formula & space group & functional & remark & result \\
\hline
Na4HF3 & No. 221 & r²SCAN+D3(BJ) & - & volume of the conventional unit cell (8 atoms) 98.01 Å³ \\
CaY6Ag & No. 187 & PBE & - & unit-cell volume (8 atoms) 247.6 Å³ \\
CdIn2S4 & Fd-3m & PET-OMat-S (machine-learned potential) & - & unit cell volume (Z = 8) 1339 Å³; volume per atom 23.91 Å³ \\
GeSi3 & P-3m1 & r²SCAN+rVV10 & - & cell volume V 495.8 Å³; number of formula units Z 6 \\
Hg2ZnCdTe4 & No. 121 & PBE & - & cell volume (16 atoms) 552.2 Å³ \\
Cs4Y2O4(O2) & No. 12 & r2SCAN & - & unit cell volume (Z = 2) 515.8 Å³ \\
Ba2YBiO6 & No. 148 & r2SCAN & - & unit-cell volume (hexagonal axes, 30 atoms) 476.1 Å³ \\
Sr3Ca3Sn10 & C2 & PBEsol & - & volume of the conventional unit cell 923.4 Å³; number of formula units Z 2 \\
NaCa7Sn4Se16 & No. 12 & HSEsol & - & cell volume (Z = 2) 1567 Å³; volume per atom 27.99 Å³ \\
Ga3Te3I2Br & No. 157 & r²SCAN+rVV10 & - & cell volume V (9 atoms) 306.3 Å³; volume per atom 34.03 Å³ \\
skutterudite CeFe4P12 & - & r²SCANh & - & unit cell volume (Z = 2) 463.4 Å³; volume per atom 13.63 Å³ \\
SnCd3Se2Te2 & No. 99 & rev-vdW-DF2 & doubtful & volume of the conventional unit cell (8 atoms) 211.6 Å³ \\
Mg5Ni & No. 123 & SCAN & - & unit cell volume 116.1 Å³; number of atoms in the cell 6 \\
LaCu2In2 & C2/m & r2SCAN & - & volume of the conventional unit cell (Z = 2) 216.4 Å³; volume per atom 21.64 Å³ \\
CoGa3 & No. 136 & r2SCAN & - & conventional cell volume (16 atoms) 244.5 Å³; volume per atom 15.28 Å³ \\
Na2CdSiSe4 & No. 121 & r2SCAN & - & cell volume V (16 atoms) 446.9 Å³; volume per atom 27.93 Å³ \\
SnB6 & No. 156 & r2SCAN & - & unit cell volume 637.8 Å³; number of atoms in the cell 56 \\
Ga4Fe4N & I4/mmm & PBEsol & - & conventional cell volume (18 atoms) 212.7 Å³ \\
LaAl2Sn2 & No. 69 & PBEsol & - & volume of the conventional unit cell (20 atoms) 488.2 Å³ \\
Al4InGaN2As4 & No. 8 & PBEsol & - & unit cell volume 455.7 Å³; number of atoms in the cell 24 \\
CdBeGe2N4 & I-4 & r2SCAN & - & unit cell volume 177.8 Å³; number of formula units Z 2 \\
CuZr & No. 8 & EAM (force field) & doubtful: it relaxed to a cell whose proportions differ from the given one's by over 8% & volume of the unit cell 291.0 Å³; number of atoms in the cell 16; volume per atom 18.19 Å³ \\
LaAlO3 & I4/mcm & PET-OMAD-S (machine-learned potential) & - & cell volume V (20 atoms) 219.5 Å³ \\
CoNi2Si6 & No. 139 & MACE-MPA-0 (machine-learned potential) & - & volume of the conventional unit cell 238.6 Å³; number of atoms in the cell 18 \\
CsSnI2Br & No. 47 & PBEsol & - & unit-cell volume 211.8 Å³; number of formula units Z 1 \\
α-V2O5 & - & HSE06+D3(BJ) & - & cell volume (Z = 2) 174.6 Å³ \\
NaLi2PBr6 & R-3 & r²SCAN+D3(BJ)-ATM & - & cell volume (hexagonal axes) 762.7 Å³; number of atoms in the cell 30 \\
Al3As2Sb & No. 21 & SevenNet-l3i5 (machine-learned potential) & - & volume of the conventional unit cell (24 atoms) 626.7 Å³ \\
jacobsite (MnFe2O4) & - & PBE+U & - & conventional cell volume (Z = 8) 645.1 Å³ \\
GaMoO4 & I41md & r²SCAN+U+rVV10 & - & unit cell volume (24 atoms) 252.7 Å³; volume per atom 10.53 Å³ \\
SrMg5Ge3 & P63/mmc & r2SCAN & - & volume of the conventional unit cell 461.5 Å³; number of formula units Z 2 \\
GaAlSb2 & No. 115 & vdW-DF-cx & - & unit cell volume (4 atoms) 118.9 Å³ \\